Computed values

formula; space group; system; functional; result
ErNiC2; Amm2; neutral Er vacancy, Er-rich; r²SCAN; "unrelaxed formation energy E_f 4.20 eV; ΔM_tot (excluding 4f moments) 0.0 μB"
GaAl3N4; #8; neutral missing nitrogen atom (v_N), 2a position, fractional coordinates 0.44, 0, 0.76, nitrogen-rich environment; r²SCAN; "unrelaxed formation energy E_f 5.48 eV; change in net magnetic moment 1 μB"
Bi2Cu2O2SeS; #99; neutral missing bismuth atom (v_Bi), 1a position, fractional coordinates 0, 0, 0, bismuth-rich environment; r²SCAN; unrelaxed formation energy E_f 3.21 eV
Gd5Lu3O12; #24; neutral missing oxygen atom (v_O), Wyckoff position 8d at (0.11, 0.16, 0.38), in the O-rich limit; r²SCAN; "unrelaxed formation energy E_f 6.96 eV; change in net magnetic moment 0.0 μB"
YPd2Si2; #139; neutral missing yttrium atom (v_Y), under yttrium-rich conditions; r²SCAN; "unrelaxed formation energy E_f 4.68 eV; change in net magnetic moment 0.0 μB"